- ZrIrSi (space group Pnma): DFT (r2SCAN) volume of the conventional unit cell 192.4 Å³, number of formula units Z 4